Computed values

cubic PtRh5Se8 (F-43m, cubic) was studied in r2SCAN meta-GGA, where its volume-normalized absorption cross section of a small nanosphere in water (400–700 nm) equals 16 μm²/μm³ and its volume-normalized absorption cross section of a small nanosphere in water (700–1350 nm) equals 7.2 μm²/μm³. Within r2SCAN meta-GGA, tetragonal Y2NiIn8 (P4/mmm, tetragonal) (remark: metallic, and in good metals electrons carry most of the heat) is found to have an electronic thermal conductivity LσT at room temperature (Wiedemann–Franz) of 41 W m⁻¹ K⁻¹, a Pugh's ratio B/G of 2.24, a speed of sound (longitudinal) of 3.78 km s⁻¹, a speed of sound (transverse waves) of 2.00 km s⁻¹, an average speed of sound of 2.24 km s⁻¹, a Debye characteristic temperature of 234 K and a minimum phonon thermal conductivity of 0.53 W m⁻¹ K⁻¹. Within r2SCAN meta-GGA, Ru2CrAl (P4/mmm) is found to have a Ru–Al nearest-neighbor distance of 2.58 Å and a Ru–Cr nearest-neighbor distance of 2.58 Å. Within r2SCAN meta-GGA, trigonal HgBe2SSe2 (P3m1, trigonal) is found to have a V/N of 19.7 Å³/atom. rhombohedral NbTaCo3Ir (R3m, rhombohedral) was studied in BEEF-vdW (remark: doubtful: it includes the strain energy of another functional's geometry), where its heat of formation equals -0.22 eV per atom. cubic Y4Ge3 (I-43d, cubic) (under 1.5 GPa pressure) was studied in HSE06 hybrid DFT, where its calculated E_gap equals 0.00 eV. Within r2SCAN meta-GGA, Y2C on a 6H-SiC(000-1) substrate is found to have an interface energy of 0.83 J m⁻². A selenium-for-iodine substitution (SeI) in rhombohedral SbI3 (R-3, rhombohedral) (μ_i fixed by the host's decomposition phases) was studied in r2SCAN+rVV10 with HSE06 band edges (remark: further charges may be stable), where its charge-state +3 formation energy (E_F at the VB maximum) equals 0.99 eV, its charge-state +2 formation energy (E_F at the VB maximum) equals 0.96 eV, its charge-state +1 formation energy (E_F at the VB maximum) equals 1.24 eV and its charge-state -1 formation energy (E_F at the VB maximum) equals 1.54 eV. Within r2SCAN meta-GGA, trigonal Sc2Au7Zn12 (P-3, trigonal) is found to have a resistivity–mean free path product along the worst axis of 19.0 ×10⁻¹⁶ Ω m². In the lab, Cr2B (Fddd) shows a work function of 2.46 eV (extrapolated to 0 K from linear high-temperature dependence). Within r2SCAN meta-GGA, a (011)-oriented surface of orthorhombic Cr2B (treated as non-magnetic) is found to have an electron work function of 4.27 eV. monoclinic Er2MoO6 (C2/c, monoclinic) was studied in r2SCAN meta-GGA, where its 5d orbital population per Er atom (occupied states) equals 1.2, its mean energy of the filled erbium 5d states measured from the valence band edge equals -3.07 eV, its 4d orbital population per Mo atom (occupied states) equals 3.3, its mean energy of the filled molybdenum 4d states measured from the valence band edge equals -5.16 eV, its 2p orbital population per O atom (occupied states) equals 4.8 and its mean energy of the filled oxygen 2p states measured from the valence band edge equals -2.82 eV. Within vdW-DF2, tetragonal PbAl2S4 (I422, tetragonal) is found to have a compression modulus of 36 GPa. triclinic C36H44 (P-1, triclinic) was studied in r2SCAN+rVV10, where its Bader partial charge averaged over C sites equals -0.01 e and its Bader partial charge averaged over H sites equals 0.01 e. monoclinic Na5Ca2Al(PO4)4 (Cc, monoclinic) was studied in r2SCAN meta-GGA, where its P–O nearest-neighbor distance equals 1.52 Å, its Al–O nearest-neighbor distance equals 1.73 Å, its Na–O nearest-neighbor distance equals 2.27 Å and its Ca–O nearest-neighbor distance equals 2.30 Å. Within r2SCAN+rVV10, a Fd-3m Si(110)/R3m BaTiO3(11-20) stack is found to have a separation work of 1.68 J m⁻², a minimum distance across the interface d_min of 1.70 Å and a potential step due to the interface dipole of 1.79 eV. tetragonal WTa2Al (P4_2/mmc, tetragonal) was studied in EAM (force field), where its V/N equals 17.9 Å³/atom. hexagonal FeV3S6 (P6_322, hexagonal) was studied in r2SCAN meta-GGA, where its N_3d(E_F) of Fe in states/(eV·Fe atom) equals 0.49, its N_3d(E_F) of V in states/(eV·V atom) equals 0.96 and its N_3p(E_F) of S in states/(eV·S atom) equals 0.098. monoclinic KAc2IrO6(O2) (P2/m, monoclinic) was studied in r2SCAN meta-GGA, where its V/N equals 14.6 Å³/atom. trigonal Ti6N (P-31m, trigonal) was studied in r2SCAN meta-GGA, where its Fermi-level density of states equals 0.75 per eV per atom. Within EAM (force field), monoclinic TiPdAu6 (C2/m, monoclinic) (-1% axial strain in the [100] direction) is found to have a V/N of 16.9 Å³/atom. Within r2SCAN meta-GGA, cubic La12SnSi6 (Im-3, cubic) is found to have an unscreened free-carrier plasma energy ħω_p of 1.11 eV, a lowest plasmon energy ħω_pl of 12.46 eV, a −Re(ε)/Im(ε) at a wavelength of 633 nm of 0.04, a solar-weighted absorptance of an optically thick sample of 45 %, a daylight transmittance of a 10 nm film of 24 % and an average imaginary part of the interband relative permittivity (800–2500 nm) of 34. NiCo2O6 (C2/m) was studied in r2SCAN+U+rVV10, where its 3d orbital population per Ni atom (occupied states) equals 7.9, its mean energy of the filled nickel 3d states measured from the valence band edge equals -3.60 eV, its 3d orbital population per Co atom (occupied states) equals 6.9, its mean energy of the filled cobalt 3d states measured from the valence band edge equals -3.49 eV, its 2p orbital population per O atom (occupied states) equals 4.8 and its mean energy of the filled oxygen 2p states measured from the valence band edge equals -3.00 eV. a LaAlxY1−xO3 (x = 0.5)/SrZrO3 heterostructure, strained to KTa0.25Nb0.75O3 (001) was studied in a dielectric-dependent hybrid with spin–orbit coupling (remark: this method failed a lab check: barrier for electrons), where its CBO (SrZrO3 relative to LaAl0.5Y0.5O3) equals -1.26 eV. Within r2SCAN and r2SCAN+rVV10, orthorhombic SrAu2SnSe4 (I222, orthorhombic) (remark: signs depend on the cell's orientation) is found to have a Pockels tensor component r41 of 2.89 pm/V, a Pockels tensor component r52 of 1.56 pm/V and a Pockels tensor component r63 of 1.38 pm/V.